Calculated properties

| crystal | space group | method | cell volume V [Å³] | number of atoms in the cell |
|---|---|---|---|---|
| Rb2CdCl2Br2 | I4/mmm | WC | 464.1 | 14 |